Compound; Space group; Case; Theory; Remark; Result
Hf1 S3 Sn1; No. 62; Sb-on-Sn substitution, in the growth that favours it most; r2SCAN+rVV10 with HSE06 band edges; further charges may be stable; "formation energy E_f of the defect with charge +1 for a Fermi level at the top of the valence band -0.67 eV; formation energy E_f of the defect with charge -1 for a Fermi level at the top of the valence band 2.45 eV"
Ba2CaPd3O6; Fmmm; Ba vacancy, site 8h at 0 0.23 0, in the growth that favours it most; r2SCAN with HSE06 band edges; further charges may be stable; "formation energy E_f of the defect with charge -1 for a Fermi level at the top of the valence band 3.60 eV; formation energy E_f of the defect with charge -2 for a Fermi level at the top of the valence band 4.16 eV"